{"formula": "V5CuB6", "sg": "Pmmn", "xc": "r2SCAN meta-GGA", "formation energy per atom [eV/atom]": -0.77}
{"formula": "sodium triphosphate", "sg": "C2/c, No. 15", "case": "valence-band holes", "xc": "r2SCAN + spin-orbit coupling", "remark": "The holes are so heavy that they may hop rather than move in bands, which the calculation assumes", "peak thermoelectric power factor per relaxation time at room temperature [×10¹⁰ W/(m K² s)]": 9.1, "peak thermoelectric power factor per relaxation time at 600 K [×10¹⁰ W/(m K² s)]": 9.5, "peak thermoelectric power factor per relaxation time at 900 K [×10¹⁰ W/(m K² s)]": 8.2}
{"formula": "InSiSe3", "sg": "C2/m", "xc": "HSE06 hybrid DFT", "ε∞": 7.43, "refractive index n": 2.73, "optical birefringence": 0.289, "below-bandgap Fresnel reflectance": 0.215, "electronic polarizability volume [Å³ per formula unit]": 20.6}
{"formula": "AgZnNi2F8", "sg": "C2/m", "xc": "r2SCAN+U", "VB1–VB2 splitting in the spin channel of the VBM [eV]": 0.20}
{"formula": "Tl4SnS4", "sg": "P2/m", "case": "(011) surface", "xc": "r2SCAN+rVV10", "surface energy γ [J/m^2]": 0.29}
{"formula": "Ag2CdSnS2Se2", "sg": "C2", "xc": "r2SCAN meta-GGA", "average electron effective mass [m₀]": 0.08}
{"formula": "VNiGa", "sg": "I4mm", "case": "on the lattice of VRuGa", "xc": "r2SCAN meta-GGA", "density of states within about 0.2 eV of the Fermi energy [states/eV per atom]": 0.991, "Fermi-surface average of vF [10⁵ m/s]": 2.724, "orientationally averaged unscreened plasma frequency [eV]": 4.065, "Drude plasma frequency for light polarized in the basal plane [eV]": 4.074, "unscreened plasma frequency along c [eV]": 4.047, "directionally averaged resistivity–mean free path product [10⁻¹⁶ Ω m²]": 9.281}
{"formula": "Li(O2)4", "sg": "R-3m, No. 166", "xc": "r2SCAN meta-GGA", "elastic shear modulus [GPa]": 11.2, "Young's modulus of elasticity [GPa]": 28.3, "Poisson's ratio σ": 0.26, "ρ_calc [g cm⁻³]": 2.05, "bulk modulus B [GPa]": 19.2, "Ranganathan–Ostoja-Starzewski anisotropy index": 0.39}
{"formula": "In2SnSe", "sg": "I-42d, No. 122", "xc": "HSE06 hybrid DFT", "calculated VBM–CBM gap [eV]": 0.00}
{"formula": "LiCrF4", "sg": "I41md, No. 109", "xc": "r2SCAN+U shifted to the HSE06 gap", "n⊥c (λ = 589 nm)": 1.54, "index of refraction along c at a wavelength of 589 nm": 1.57}
{"formula": "Y2FePt4Si3", "sg": "P-4m2", "xc": "r2SCAN meta-GGA", "free-carrier plasma frequency [eV]": 3.68, "vF,rms [×10⁵ m/s]": 5.23, "electrical resistivity times electron MFP [×10⁻¹⁶ Ω m²]": 19.4, "minimum plasma frequency [eV]": 0.88, "highest plasma frequency ωp in any direction [eV]": 4.47, "ρλ along the most favorable axis [×10⁻¹⁶ Ω m²]": 13.2}
{"formula": "ZrNi4Sb", "sg": "F-43m, No. 216", "case": "-1.2% biaxial strain in the (001) plane", "xc": "HSE06 hybrid DFT", "density of states within about 0.2 eV of the Fermi energy [states/eV per atom]": 0.118, "degree of spin polarisation around EF [%]": -7.14, "maximum atom-resolved spin moment [Bohr magnetons]": 0.465}
{"formula": "SrCdGeSe4", "sg": "Ama2, No. 40", "xc": "r2SCAN+rVV10", "electron effective mass mn* (density of states) [m₀]": 0.45, "effective conduction band density of states (300 K) [cm⁻³]": 7.7e+18, "energy separation to the next conduction band [eV]": 0.76, "hole effective mass [m₀]": 0.74, "hole DOS mass mdh [m₀]": 0.90, "effective valence band density of states (300 K) [cm⁻³]": 2.1e+19}
{"formula": "Heusler Rh2CuSn", "sg": "Fm-3m, No. 225", "xc": "r2SCAN meta-GGA", "free-carrier plasma frequency [eV]": 5.15, "vF,rms [×10⁵ m/s]": 6.11, "electrical resistivity times electron MFP [×10⁻¹⁶ Ω m²]": 13.4}
{"formula": "(100) orthorhombic neodymium ferrite surface", "case": "outermost layer 2 O, subsurface Nd, from the bulk band edges", "xc": "r2SCAN+U", "remark": "4f levels left out", "CBM depth below vacuum [eV]": 3.45}
{"formula": "C2H4Ba2F2O6S2", "sg": "P21/c", "xc": "r2SCAN+rVV10", "average Bader charge of Ba [e]": 1.72, "average Bader charge of H [e]": 0.10, "average Bader charge of C [e]": -0.15, "average Bader charge of O [e]": -1.43, "average Bader charge of S [e]": 3.36, "average Bader charge of F [e]": -0.85}
{"formula": "SrCaTi2N4", "sg": "P4mm, No. 99", "xc": "r2SCAN meta-GGA", "largest linear electro-optic coefficient [pm/V]": 1.04, "maximum n³r [pm/V]": 20.2, "largest electro-optic n³r normalised to the permittivity along the field [pm/V]": 0.63}
{"formula": "Ba2AgSe3", "sg": "Cmcm, No. 63", "xc": "r2SCAN+rVV10", "average interband ε₂ between 800 and 2500 nm": 8.7}
{"formula": "Rb3Mn2Cl8", "sg": "C2/m, No. 12", "xc": "r2SCAN+U+rVV10", "Vzz at the Mn nucleus [×10²¹ V/m²]": -4.34, "Mn-site field-gradient asymmetry parameter": 0.68, "absolute value of eQV_zz/h at the manganese nucleus [MHz]": 34.6, "highest nuclear quadrupole resonance frequency of manganese [MHz]": 9.65}
{"formula": "MgCoTeO6", "sg": "P312, No. 149", "xc": "r2SCAN+U", "absolute value of eQV_zz/h at the cobalt nucleus [MHz]": 139, "highest nuclear quadrupole resonance frequency of cobalt [MHz]": 29.7, "Vzz at the Te nucleus [×10²¹ V/m²]": 5.18, "Te-site field-gradient asymmetry parameter": 0.00, "Vzz at the O nucleus [×10²¹ V/m²]": -12.4, "O-site field-gradient asymmetry parameter": 0.48}
{"formula": "Cs2K(CO3)2", "sg": "C2/m, No. 12", "xc": "r2SCAN meta-GGA", "remark": "without LO-TO splitting", "maximum zone-center phonon frequency (no LO-TO splitting) [1/cm]": 1353}
{"formula": "KPbLaSn2Te5", "sg": "R3m", "case": "temperature: 600, bands: hse06, carriers: electrons, doping: 19", "xc": "AMSET without the carriers' screening of phonons (r2SCAN's bands fitted to HSE06's, with spin-orbit coupling)", "Seebeck coefficient calculated with AMSET at 600 K and an electron concentration of 10¹⁹ cm⁻³ [μV K⁻¹]": -324, "peak n-type thermoelectric power factor S²σ at 600 K from AMSET [μW/(cm K²)]": 8.1, "maximum n-type power factor along the best axis at 600 K (AMSET) [μW/(cm K²)]": 12.2, "thermoelectric power factor (PF) anisotropy ratio, best/worst axis, with electron doping optimised for the best axis (AMSET, T = 600 K)": 480.2, "zT_max (n-type, 600 K, assumed κ_lat)": 0.32}
{"formula": "HfSi2O6", "sg": "C2/c, No. 15", "xc": "HSE06 hybrid DFT", "calculated VBM–CBM gap [eV]": 7.44}
{"formula": "Rh6PdCu", "sg": "C2, No. 5", "xc": "HSE06 hybrid DFT", "density of states within about 0.4 eV of the Fermi energy [states/eV per atom]": 0.888}
{"formula": "Ba7As4O", "sg": "C2/m", "xc": "r2SCAN+rVV10", "elastic modulus c46 [GPa]": -3.6}
{"formula": "zinc telluride", "sg": "P6422, No. 181", "case": "+4.5% shear strain between [0001] and [1-100]", "xc": "HSE06 hybrid DFT", "calculated VBM–CBM gap [eV]": 1.26, "expt.": "unstrained ZnTe (F-43m): band gap 2.26 eV (bulk)"}
{"formula": "LiCuMgF6", "sg": "P42nm", "xc": "r2SCAN meta-GGA", "Vzz at the Li nucleus [×10²¹ V/m²]": 0.039, "Li-site field-gradient asymmetry parameter": 0.58, "absolute value of eQV_zz/h at the lithium nucleus [MHz]": 0.038, "highest nuclear quadrupole resonance frequency of lithium [MHz]": 0.020, "Vzz at the Cu nucleus [×10²¹ V/m²]": -0.163, "Cu-site field-gradient asymmetry parameter": 0.84}
{"formula": "K2NaBiBr6", "sg": "P21/c", "xc": "r2SCAN+rVV10", "cell volume per atom [Å^3/atom]": 32.6}
{"formula": "β-BiBO", "sg": "P21/c, No. 14", "case": "no spin", "xc": "r2SCAN meta-GGA", "ρ_calc [g cm⁻³]": 5.17, "atomisation energy per atom [eV/atom]": 5.98, "expt.": "BiB3O6 (C2): density 4.9 g/cm³"}
{"formula": "HgAs2", "sg": "C2/m", "xc": "HSE06 hybrid DFT", "calculated band gap with SOC [eV]": 0.00}
{"formula": "(01-12) Zr6CI12 surface", "sg": "R-3, No. 148", "xc": "r2SCAN meta-GGA", "surface energy γ [J/m^2]": 0.06}
{"formula": "(100) δ′-LiAl3 surface", "sg": "Pm-3m, No. 221", "case": "outermost layer a half layer of LiAl, subsurface 2 Al", "xc": "r2SCAN meta-GGA", "out-of-plane displacement of outer lithium atoms (positive away from the slab centre) [Å]": 0.06, "out-of-plane displacement of outer aluminum atoms (positive away from the slab centre) [Å]": -0.19}